According to DFT-r2SCAN, Au2BiPd3 (P-3m1) has a volume-normalised absorption cross-section of a small spherical particle in water over 400–700 nm of 17 μm²/μm³ and a volume-normalised absorption cross-section of a small spherical particle in water over 700–1350 nm of 6.2 μm²/μm³. According to DFT-r2SCAN, Au5GaSn (P4/mmm) has a volume-normalised absorption cross-section of a small spherical particle in water over 400–700 nm of 21 μm²/μm³ and a volume-normalised absorption cross-section of a small spherical particle in water over 700–1350 nm of 1.9 μm²/μm³. At the DFT-r2SCAN level, RuTa3 (Immm) shows a volume-normalised absorption cross-section of a small spherical particle in water over 400–700 nm of 10 μm²/μm³ and a volume-normalised absorption cross-section of a small spherical particle in water over 700–1350 nm of 3.5 μm²/μm³. According to DFT-r2SCAN, Cd4InSr5 (P4/mmm) has a volume-normalised absorption cross-section of a small spherical particle in water over 400–700 nm of 37 μm²/μm³ and a volume-normalised absorption cross-section of a small spherical particle in water over 700–1350 nm of 8.6 μm²/μm³. According to DFT-r2SCAN, NbRh2Zn (Pmmn) has a volume-normalised absorption cross-section of a small spherical particle in water over 400–700 nm of 8.8 μm²/μm³ and a volume-normalised absorption cross-section of a small spherical particle in water over 700–1350 nm of 3.7 μm²/μm³. At the DFT-r2SCAN level, AuSb3Ti5 (P63/mcm) shows a volume-normalised absorption cross-section of a small spherical particle in water over 400–700 nm of 16 μm²/μm³ and a volume-normalised absorption cross-section of a small spherical particle in water over 700–1350 nm of 5.6 μm²/μm³. According to r2SCAN+rVV10, Cd2FSb5Sr5 (Cmcm) has a volume-normalised absorption cross-section of a small spherical particle in water over 400–700 nm of 5.7 μm²/μm³ and a volume-normalised absorption cross-section of a small spherical particle in water over 700–1350 nm of 0.83 μm²/μm³. According to DFT-r2SCAN, Ni7GaAs2 (I4/mmm) has a volume-normalised absorption cross-section of a small spherical particle in water over 400–700 nm of 21 μm²/μm³ and a volume-normalised absorption cross-section of a small spherical particle in water over 700–1350 nm of 3.7 μm²/μm³. At the DFT-r2SCAN level, AuPt3Si4Y2 (P-4m2) shows a volume-normalised absorption cross-section of a small spherical particle in water over 400–700 nm of 19 μm²/μm³ and a volume-normalised absorption cross-section of a small spherical particle in water over 700–1350 nm of 7.6 μm²/μm³. At the DFT-r2SCAN level, BaPd (Cmcm) shows a volume-normalised absorption cross-section of a small spherical particle in water over 400–700 nm of 18 μm²/μm³ and a volume-normalised absorption cross-section of a small spherical particle in water over 700–1350 nm of 7.2 μm²/μm³. According to DFT-r2SCAN, SrMgAu5 (I-4m2) has a volume-normalised absorption cross-section of a small spherical particle in water over 400–700 nm of 26 μm²/μm³ and a volume-normalised absorption cross-section of a small spherical particle in water over 700–1350 nm of 4.4 μm²/μm³. At the DFT-r2SCAN level, GaPd2Y6 (Immm) shows a volume-normalised absorption cross-section of a small spherical particle in water over 400–700 nm of 22 μm²/μm³ and a volume-normalised absorption cross-section of a small spherical particle in water over 700–1350 nm of 5.4 μm²/μm³.